Simulation summary

When tetragonal ZrMoSb (I4/mmm) is calculated with r2SCAN, the flat-surface solar absorptance is 52 %, the plasmonic figure of merit −ε′/ε″ at 532 nm is 0.00, the reflectance (532 nm) is 48 % and the visible light transmittance of a film 10 nm thick is 22 %. When Cu5AuS4 (P-4) is calculated with r2SCAN, the density ρ is 6.62 g/cm3, the cohesive energy Ec is 3.65 eV per atom and the DOS at the Fermi level is 0.836 per eV per atom. When orthorhombic NaAgS (Fddd) is calculated with r2SCAN, the formation energy is -0.75 eV per atom. We ran r2SCAN on cubic PdHg2 (Fm-3m) and found that its magnetic moment per atom is 0.00 μ_B/atom.